First-principles data

compound; symmetry; case; functional; (ρλ)_c [10⁻¹⁶ Ω m²]
LaLiSi₃; I4mm, tetragonal; -; DFT (r2SCAN); 70.72
LaRu₂Si₂; I4/mmm, tetragonal; lattice parameters set to LaNi₂Si₂ values; DFT (r2SCAN); 8.548
TaVSi; P3m1, trigonal; -; DFT (r2SCAN); 17.77
LiZnSb; P4/nmm; -; DFT (PBEsol); 250.3
Ru₂Ti₃; I4/mmm, tetragonal; lattice parameters set to Ru₂Al₃ values; DFT (PBEsol); 29.14
YC2; P6/mmm; on the lattice of YB2; r²SCAN+SOC; 12.63
VTaB₂; P6̄m2, hexagonal; lattice parameters set to VTaC₂ values; DFT (PBEsol); 21.06
hcp Zn; P6₃/mmc, hexagonal; -; DFT (r2SCAN); 7.499
Zr₂NbCN₂; P3̄m1, trigonal; lattice parameters set to Zr₂VCN₂ values; DFT (r2SCAN); 11.66
AlB2-type ZrB₂; -; -; DFT (PBE); 24.59
alpha-Hf; -; -; DFT (PBE); 11.91
TaNbP₂; P4/mmm, tetragonal; -; DFT (r2SCAN); 6.045